{"compound": "Ca7Sb3O2", "space_group": "I4/mmm, tetragonal", "system": "in the unit cell of Ca7Bi3O2", "method": "GGA-PBEsol", "second-order elastic constant C33 [GPa]": 46.16, "second-order elastic constant C44 [GPa]": 30.20, "Poisson's ratio (Voigt–Reuss–Hill average)": 0.244, "longitudinal wave velocity of the polycrystalline aggregate [km s⁻¹]": 4.544, "polycrystalline shear wave velocity [km s⁻¹]": 2.644, "Debye temperature from elastic constants [K]": 300.5}